Calculated properties

Ge₂WSe₇ in #5 by r²SCAN+rVV10 => volume of the conventional unit cell (80 atoms) 2094 Å³
W in Pm-3n by r²SCAN+SOC => volume of the conventional unit cell (8 atoms) 129.2 Å³
CuNiO2 in I41/amd by HSEsol => volume of the conventional unit cell (32 atoms) 294.7 Å³
In₄P₃Bi in #121 by SOGGA11 => volume of the conventional unit cell 463.1 Å³, number of formula units Z 2
Al15WO24 in R32 by r2SCAN => volume of the conventional unit cell (hexagonal axes) 2088 Å³, number of formula units Z 6
gamma-TeO₂ in #19 by r2SCAN => volume of the conventional unit cell (12 atoms) 190.1 Å³
Li₁₂Si₃B₂ in #166 by PBE => volume of the conventional unit cell (hexagonal axes, Z = 3) 690.0 Å³
Sc2InAlC in P4/mmm by PBEsol => volume of the conventional unit cell (Z = 1) 83.17 Å³
MnRh in Pm-3m by SCAN+rVV10 => volume of the conventional unit cell 27.12 Å³, number of atoms in the cell 2
SrSe₃ in #85 by r²SCAN+rVV10 => volume of the conventional unit cell 822.4 Å³, number of formula units Z 8, volume per atom 25.70 Å³
TiHfN₂ in #123 by PBE => volume of the conventional unit cell 43.06 Å³, number of formula units Z 1
2H-AlAuO₂ in #194 by PBEsol => volume of the conventional unit cell 88.55 Å³, number of atoms in the cell 8